Calculations on CsGaBr4 (Pnma) with PBEsol yield a unit-cell volume (Z = 4) of 900.0 Å³. Calculations on HfSnS3Se (Cm) with r2SCAN+D3(BJ) yield a unit-cell volume of 282.2 Å³, a number of formula units Z of 2 and a volume per atom of 23.52 Å³. With r²SCAN, we obtain for In3AsSb2 (Imm2) a unit-cell volume of 394.7 Å³, a number of atoms in the cell of 12 and a volume per atom of 32.89 Å³. Calculations on HfTiSe4 (Pc) with PBEsol yield a unit-cell volume of 261.6 Å³ and a number of formula units Z of 2. With PET-MAD-S 1.6+D3(BJ) (machine-learned potential), we obtain for Li₃NaO₂ (P4̄m2) a unit-cell volume of 55.66 Å³, a number of atoms in the cell of 6 and a volume per atom of 9.277 Å³. Calculations on Zr₃C₂ (Fddd) with r²SCAN yield a unit-cell volume (Z = 16) of 1259 Å³. With SevenNet-0 (machine-learned potential), we obtain for elpasolite LaLiCs₂Br₆ a unit-cell volume of 1501 Å³ and a number of atoms in the cell of 40. With r²SCAN, we obtain for RhLi₂H₂ (I4/mmm) a unit-cell volume of 89.50 Å³, a number of formula units Z of 2 and a volume per atom of 8.950 Å³. Calculations on C28H26N4NiS4 (P-1) with r2SCAN+rVV10 yield a unit-cell volume (63 atoms) of 640.1 Å³. Calculations on AlAgAuY (F4̄3m) with PET-OMAD-S (machine-learned potential) yield a unit-cell volume of 304.8 Å³ and a number of atoms in the cell of 16. Calculations on L12 Ga₃Sc (Pm3̄m) with PBE yield a unit-cell volume (4 atoms) of 70.11 Å³. With OFR2, we obtain for PtFe (R-3m) a unit-cell volume (hexagonal axes, 6 atoms) of 81.91 Å³. With r²SCAN, we obtain for LiAl2SiBr11 (P1) a unit-cell volume of 561.9 Å³, a number of atoms in the cell of 15 and a volume per atom of 37.46 Å³. With r2SCAN+rVV10, we obtain for RhLa₅Sb₂ (Pnma) a unit-cell volume of 988.2 Å³, a number of atoms in the cell of 32 and a volume per atom of 30.88 Å³. Calculations on AlBN2 (P-6m2) with LDA yield a unit-cell volume (4 atoms) of 45.39 Å³ and a volume per atom of 11.35 Å³. Calculations on CuPt-ordered In₂SbAs (R3m) with HSE06 yield a unit-cell volume (hexagonal axes) of 381.1 Å³ and a number of formula units Z of 3. With MACE-MPA-0 (machine-learned potential), we obtain for Al₇Cu₂Co₅ (P4/mmm) a unit-cell volume (14 atoms) of 167.5 Å³. With PET-MAD-S 1.6 (machine-learned potential), we obtain for Hg₆S₂TeSe₃ (P1) a unit-cell volume of 352.8 Å³, a number of formula units Z of 1 and a volume per atom of 29.40 Å³. With PBEsol, we obtain for Zr₅Hf₃C₄S₂O₂ (Pm) a unit-cell volume (16 atoms) of 216.5 Å³. With PET-OMat-S (machine-learned potential), we obtain for PbAs2S4 (Pnma) a unit-cell volume (Z = 4) of 668.2 Å³ and a volume per atom of 23.86 Å³. Calculations on ZrNi4In (F-43m) with r²SCAN yield a unit-cell volume of 322.8 Å³ and a number of atoms in the cell of 24. With PET-MAD-S 1.6 (machine-learned potential), we obtain for beta-quartz GeO2 (P6222) a unit-cell volume (Z = 3) of 147.6 Å³. Calculations on ScUSe3 (Cmcm) with r²SCAN yield a unit-cell volume (20 atoms) of 486.4 Å³ and a volume per atom of 24.32 Å³. With r²SCAN, we obtain for RbIn2GaI4 (P2/m) a unit-cell volume (Z = 1) of 344.4 Å³. Calculations on Fe₆ScGe₆ (P6/mmm) with PBEsol (remark: not the ground state) yield a unit-cell volume (Z = 1) of 168.3 Å³. With r²SCAN, we obtain for CdY (R3̄m) a unit-cell volume (hexagonal axes, Z = 3) of 156.4 Å³. Calculations on Ir₃CoNi₂S₈ (R3̄m) with r²SCAN yield a unit-cell volume (hexagonal axes, 42 atoms) of 681.2 Å³. With PBE, we obtain for Ti₂CO₂ (I4̄m2) (remark: doubtful: it relaxed to a cell whose proportions differ from the given one's by over 8%) a unit-cell volume (Z = 2) of 140.2 Å³. With r2SCAN+rVV10, we obtain for Cs2RhVS4 (Fddd) a unit-cell volume (64 atoms) of 1864 Å³. With SevenNet-0+D3(BJ) (machine-learned potential), we obtain for SnAs₂O₆F₂ (P3̄m1) a unit-cell volume (11 atoms) of 166.6 Å³. With r²SCAN, we obtain for Pt7Ge2Sb (I4/mmm) a unit-cell volume (Z = 2) of 332.0 Å³ and a volume per atom of 16.60 Å³. Calculations on As₂S₃ (Pnma) with PET-OMat-S+D3(BJ) (machine-learned potential) yield a unit-cell volume (Z = 4) of 420.3 Å³.